With BEEF-vdW, we obtain for NiLa (Cmcm) a unit cell volume (8 atoms) of 187.8 Å³.
With rev-vdW-DF2, we obtain for Zr2CSb (P6_3/mmc) a unit cell volume (8 atoms) of 142.9 Å³.